We ran r²SCAN+U on CoCuK<sub>2</sub>F<sub>6</sub> [P4/mmm] and found that its d<sub>NN</sub>(Cu–F) is 1.96 Å, its d<sub>NN</sub>(Co–F) is 2.03 Å and its d<sub>NN</sub>(K–F) is 2.81 Å.

When AgPtPd<sub>2</sub>Sc<sub>4</sub> [R-3m] is calculated with r2SCAN, the d<sub>NN</sub>(Sc–Pt) is 2.80 Å, the d<sub>NN</sub>(Sc–Pd) is 2.84 Å and the d<sub>NN</sub>(Sc–Ag) is 2.90 Å.

We ran r2SCAN on La2Zn3Al5 [Ibam] and found that its d<sub>NN</sub>(Zn–Al) is 2.50 Å and its d<sub>NN</sub>(La–Zn) is 3.27 Å.

We ran r2SCAN on Pb<sub>7</sub>Sr<sub>2</sub>O<sub>16</sub> [R-3] and found that its d<sub>NN</sub>(Pb–O) is 2.13 Å and its d<sub>NN</sub>(Sr–O) is 2.61 Å.